Computed values

compound & space group & functional & result \\
\hline
PbGaIO$_6$ & P312, trigonal & hybrid DFT (HSE06) & cell volume V 125.4 Å³; number of atoms in the cell 9 \\
GaAu$_2$Mg & P6$_3$/mmc, hexagonal & DFT-PBEsol & cell volume V (8 atoms) 144.0 Å³; volume per atom 18.00 Å³ \\
InBa$_3$O & Pm$\bar{3}$m, cubic & WC & cell volume V 159.3 Å³; number of atoms in the cell 5; volume per atom 31.87 Å³ \\
Cd$_3$Pt & Pmmm, orthorhombic & hybrid DFT (HSE06) & cell volume V 75.87 Å³; number of atoms in the cell 4 \\
Ru$_2$Sc$_3$Mg & P4/mmm, tetragonal & DFT-PBEsol & cell volume V (Z = 1) 110.6 Å³; volume per atom 18.43 Å³ \\
Rb3YNp2Te6 & C2/m & r²SCAN+rVV10 & cell volume V 915.8 Å³; number of formula units Z 2; volume per atom 38.16 Å³ \\
Fe$_4$Ti$_3$Ge$_4$ & Immm, orthorhombic & DFT (r2SCAN) & cell volume V (22 atoms) 316.6 Å³ \\
InBAsSb & Pmm2, orthorhombic & MACE-MPA-0 (machine-learned potential) & cell volume V (4 atoms) 91.26 Å³ \\
β-palladium hydride & - & DFT (r2SCAN) & cell volume V (Z = 4) 68.96 Å³ \\
Cu$_2$PdAg$_5$Fe & Fmm2, orthorhombic & DFT-PBEsol & cell volume V (Z = 4) 531.7 Å³ \\
NbVIr6 & P-6m2 & DFT-PBEsol & cell volume V 113.2 Å³; number of formula units Z 1 \\
Al$_2$PdBaO$_5$ & C2, monoclinic & DFT (r2SCAN) & cell volume V 1066 Å³; number of formula units Z 8 \\
Cs$_{15}$KLi$_{16}$Co$_7$O$_{32}$C & P1, triclinic & r²SCAN+U & cell volume V (Z = 1) 1161 Å³ \\
FeIr3Ni2 & P3m1 & DFT (r2SCAN) & cell volume V (6 atoms) 75.13 Å³ \\
PtNi$_3$Co$_4$ & P2/m, monoclinic & DFT-PBEsol & cell volume V 88.91 Å³; number of atoms in the cell 8 \\
SnSiO$_4$ & Cmmm, orthorhombic & DFT-PBE & cell volume V 122.7 Å³; number of formula units Z 2 \\
ordered NaCl$_{0.5}$Br$_{0.5}$ & R$\bar{3}$m, rhombohedral & PBEsol+D3(BJ) & cell volume V (hexagonal axes, 12 atoms) 270.9 Å³ \\
ScMo2In4 & I4/mmm & MACE-MPA-0 (machine-learned potential) & cell volume V (Z = 2) 283.7 Å³ \\
LuGeS & P4/nmm, tetragonal & SG4 & cell volume V (Z = 2) 114.0 Å³ \\
Mn$_{13}$Na$_{10}$P$_{12}$ & P4mm, tetragonal & DFT (r2SCAN) & cell volume V 650.6 Å³; number of formula units Z 1 \\
TaNaKRbSe$_4$ & I$\bar{4}$, tetragonal & MACE-MPA-0 (machine-learned potential) & cell volume V (16 atoms) 565.2 Å³ \\
HP-bismuth oxide & - & DFT-PBEsol & cell volume V (Z = 4) 307.9 Å³; volume per atom 15.40 Å³ \\
Hg3Al2Se6 & R3 & DFT (r2SCAN) & cell volume V (hexagonal axes, 33 atoms) 919.1 Å³ \\
In$_6$NPSb$_4$ & Pmm2, orthorhombic & DFT (r2SCAN) & cell volume V (Z = 1) 353.6 Å³; volume per atom 29.47 Å³ \\